First-principles data

* (110) MgHg3S4 surface (space group P-43m, no. 215), Hg2S2-terminated, with MgHgS2 beneath, from the bulk band edges: HSE surface ionization energy 6.59 eV
* FeRh3Ir12 (space group P4/mmm, no. 123): r²SCAN nearest neighbours (Fe–Ir) 2.69 Å, nearest neighbours (Ir–Ir) 2.69 Å, nearest neighbours (Rh–Ir) 2.70 Å
* Ta5Re2Os8Al5 (space group I4/m), (210) surface: r²SCAN surface energy 3.06 J/m2
* ZrGeO4 (space group I4_1/a, no. 88): r²SCAN strongest Raman line 374 cm-1, strongest Raman line percent of area 26, strongest Raman line efficiency 130 ×10⁻⁹ per cm per sr, total Raman efficiency 500 ×10⁻⁹ per cm per sr, mean electronic permittivity 4.53
* Mg2TiRh4In (space group P4/mmm, no. 123), silicon dopant on an indium site, 1 in 4: r²SCAN lattice constant a 4.349 Å, lattice constant c 6.224 Å, mean distance from the doped site to its 14 nearest neighbours 2.810 Å, change in volume per atom -2.030 %
* Zr4AlC2S (space group P-6m2, no. 187): r²SCAN (remark: metallic, and in good metals electrons carry most of the heat) electronic thermal conductivity by Wiedemann Franz at 300 K 27 W/(m K), bulk over shear modulus 1.33, longitudinal sound speed 7.21 km/s, transverse sound speed 4.42 km/s, mean sound speed 4.88 km/s, Debye temperature 571 K, minimum lattice thermal conductivity 1.4 W/(m K)
* CoInTeO6 (space group P312, no. 149): r2SCAN+U (remark: signs depend on the cell's orientation) piezoelectric stress coefficient (e14) -0.22 C/m², piezoelectric stress coefficient (e22) 0.17 C/m²
* SrNi2Si (space group Pmmn, no. 59): r²SCAN (remark: without LO-TO splitting) top optical phonon 397 cm-1